First-principles data

compound & symmetry & theory & result \\
\hline
Cl$_{3}$Y & C2/m & GGA-PBE & unit cell volume 577.3 Å³; number of formula units Z 4 \\
Li$_{2}$Se$_{2}$SnTe$_{2}$Zn & C2 & B3PW91 & unit cell volume (16 atoms) 447.9 Å³ \\
SiTa & Cmmm & GGA-PBE & unit cell volume 63.32 Å³; number of atoms in the cell 4 \\
AlF$_{12}$LiMg$_{2}$Na$_{4}$ & P-1 & r²SCAN & unit cell volume 216.0 Å³; number of atoms in the cell 20 \\
cubic perovskite BaF$_{3}$Li & - & r2SCAN+rVV10 & unit cell volume 62.10 Å³; number of atoms in the cell 5; volume per atom 12.42 Å³ \\
MgBr$_{2}$·2H$_{2}$O & C2/m & GGA-PBE & unit cell volume (Z = 2) 289.8 Å³ \\
Al$_{5}$Ru & Pmmm & HSE & unit cell volume 89.86 Å³; number of formula units Z 1 \\
Cu9In2Ge & P4/mmm & HISS & unit cell volume 163.7 Å³; number of formula units Z 1 \\
CdS$_{2}$Sn & P4/nmm & DFT-LDA & unit cell volume 178.0 Å³; number of formula units Z 2; volume per atom 22.25 Å³ \\
ReMoO6 & P6/mmm & PET-MAD-S 1.6 (machine-learned potential) & unit cell volume 351.1 Å³; number of atoms in the cell 24 \\
KAu$_2$Zn$_2$ & P$\bar{3}$m1 & r²SCAN & unit cell volume 126.8 Å³; number of atoms in the cell 5 \\
BiILa$_{4}$O$_{4}$ & Cmmm & GGA-PBE & unit cell volume 467.4 Å³; number of atoms in the cell 20 \\